- monoclinic GeSb2Sc6Te3 (space group C2/m, No. 12): r2SCAN Te 5p PDOS per atom integrated over occupied states 4.7, occupied Te 5p band center relative to the Fermi level -4.09 eV
- Pt7SnGe2 (space group I4/mmm): r2SCAN Ge 4s PDOS per atom integrated over occupied states 1.4, occupied Ge 4s band center relative to the Fermi level -10.33 eV, Ge 4p PDOS per atom integrated over occupied states 2.8, occupied Ge 4p band center relative to the Fermi level -5.17 eV
- orthorhombic Ag2Se4SrTe (space group Imma, No. 74): r2SCAN+rVV10 Ag 4d PDOS per atom integrated over occupied states 9.8, occupied Ag 4d band center relative to the Fermi level -3.64 eV, Te 5s PDOS per atom integrated over occupied states 2.0, occupied Te 5s band center relative to the Fermi level -11.85 eV, Te 5p PDOS per atom integrated over occupied states 3.3, Se 4p PDOS per atom integrated over occupied states 4.8
- orthorhombic Au3Cu4 (space group Immm, No. 71): r2SCAN Cu 3d PDOS per atom integrated over occupied states 9.8, occupied Cu 3d band center relative to the Fermi level -2.59 eV, Au 5d PDOS per atom integrated over occupied states 9.7, occupied Au 5d band center relative to the Fermi level -4.96 eV